| Crystal | Symmetry | System | Theory | Isomer shift against Ir metal (Ir) [mm/s] |
|---|---|---|---|---|
| SrY₃Ir | P2₁/m | 193Ir Mössbauer spectrum | r²SCAN | 2.67 |